Simulation summary

Task: estimate the r²SCAN+U result for RhMnBiO6 (P42nm).
Answer: magnetisation 0.34 T and spin polarisation at Fermi level 100 %

Q: What does DFT-r2SCAN give for Fe3Ta2Ti (P4/mmm)?
A: The magnetisation is 0.28 T and the spin polarisation at Fermi level is 61 %.

Q: What does DFT-r2SCAN give for V2PuNa3Se6 (C2/m)?
A: The magnetisation is 0.39 T.

Q: What does r²SCAN+rVV10 give for Np2LiKTe4 (Cmcm)?
A: The magnetisation is 0.35 T.